* orthorhombic SrAs<sub>2</sub>Te (#63): r2SCAN+rVV10 net magnetic moment 0.00 μB per formula unit
* TiFe3Co8Al4 (Pm-3m): r²SCAN net magnetic moment 16.0 μB per formula unit